Calculated properties

crystal, functional, remark, result
amorphous W67Si33, r2SCAN, a learned potential made the glass; this method failed its lab check, total thermal conductivity at 600 K 8.97 W/(m·K)
NiWTaB metallic glass (atomic ratio Ni:W:Ta:B = 50:24:14:12), r2SCAN, a learned potential made the glass; this method failed its lab check, total thermal conductivity at 100 K 1.99 W/(m·K); total thermal conductivity at 150 K 2.84 W/(m·K); total thermal conductivity at 200 K 3.66 W/(m·K); total thermal conductivity at 250 K 4.46 W/(m·K); total thermal conductivity at 400 K 6.85 W/(m·K); total thermal conductivity at 500 K 8.46 W/(m·K)